## GaAs (gallium arsenide), (001) in-plane biaxial strain of -3%, no out-of-plane cell relaxation
PBE results
hole conductivity effective mass (directional harmonic mean): 0.079 m₀
strain energy: 21.20 meV atom⁻¹
mean in-plane stress σ_∥ (positive = tensile): -5.014 GPa
measured: unstrained GaAs (F-43m): hole mass = 0.5 m_e (298 K)

## K2Sn2AsSb (P3m1, #156), +2% strain along the [1-100] axis, no transverse cell relaxation
LDA results
remark: doubtful: the gap is so narrow that the bands may be inverted
hole conductivity effective mass (directional harmonic mean): 0.316 m₀

## 2H-SnS2 (P-3m1, #164), +0.5% (0001) biaxial strain
PBE+D3 results
hole conductivity effective mass (directional harmonic mean): 0.768 m₀
strain energy: 0.515 meV atom⁻¹
mean in-plane stress σ_∥ (positive = tensile): 0.706 GPa

## zinc-blende BeSe
LDA results
hole conductivity effective mass (directional harmonic mean): 0.347 m₀
G_H: 56.52 GPa
polycrystalline Young's modulus (Hill): 138.5 GPa
elastic stiffness coefficient c11: 138.2 GPa
elastic stiffness coefficient c12: 57.00 GPa

## Ba4SeO3 (Pm-3m)
PBE results
hole conductivity effective mass (directional harmonic mean): 1.199 m₀
G_H: 30.10 GPa
polycrystalline Young's modulus (Hill): 75.63 GPa
maximum zone-centre vibrational frequency of the computational cell: 211.7 1/cm
Voigt-Reuss-Hill Poisson ratio ν_VRH: 0.257
polycrystalline longitudinal elastic wave velocity v_l: 4.156 km s⁻¹

## Cd3Be3S5Se (P3m1, #156), +2% strain along the [0001] axis, no transverse cell relaxation
GLLB-SC results
hole conductivity effective mass (directional harmonic mean): 0.639 m₀

## InScN2 (P-4m2)
PBEsol results
hole conductivity effective mass (directional harmonic mean): 1.103 m₀
G_H: 44.05 GPa
polycrystalline Young's modulus (Hill): 119.7 GPa
elastic stiffness coefficient c11: 232.5 GPa
elastic stiffness coefficient c12: 76.31 GPa

## K2PtBr4 (potassium platinum bromide) (P4/mmm, #123)
r2SCAN results
remark: doubtful
hole conductivity effective mass (directional harmonic mean): 3.641 m₀

## Hf2ZrSe6, sheet
PBEsol results
hole conductivity effective mass (directional harmonic mean): 0.164 m₀

## ceria (CeO2) (Fm-3m), -1.5% biaxial strain in the (001) plane
PBEsol results
remark: doubtful
hole conductivity effective mass (directional harmonic mean): 1.330 m₀

## MgZn2Se2Te (P3m1, #156)
PBEsol results
hole conductivity effective mass (directional harmonic mean): 0.243 m₀
G_H: 19.94 GPa
polycrystalline Young's modulus (Hill): 53.12 GPa
elastic stiffness coefficient c11: 86.72 GPa
elastic stiffness coefficient c12: 38.21 GPa

## GaAlN2 (gallium aluminum nitride) (P3m1, #156), +1% (11-20) biaxial strain
PBEsol results
hole conductivity effective mass (directional harmonic mean): 0.577 m₀
G_H: 111.8 GPa
polycrystalline Young's modulus (Hill): 279.2 GPa
strain energy: 2.525 meV atom⁻¹
mean in-plane stress σ_∥ (positive = tensile): 3.931 GPa

## M'-type YTaO4
AM05 results
hole conductivity effective mass (directional harmonic mean): 1.874 m₀

## Ge6SeTe5 (Cm, #8), +1% (001) biaxial strain
r2SCAN results
hole conductivity effective mass (directional harmonic mean): 0.222 m₀
strain energy: 0.791 meV atom⁻¹
mean in-plane stress σ_∥ (positive = tensile): 0.512 GPa

## BaSrTi2O6 (barium strontium titanium oxide) (Pm, #6)
PBEsol results
remark: doubtful
hole conductivity effective mass (directional harmonic mean): 1.483 m₀

## hexagonal La2O2S, +4.5% (0001) biaxial strain
PBEsol results
remark: doubtful
hole conductivity effective mass (directional harmonic mean): 1.798 m₀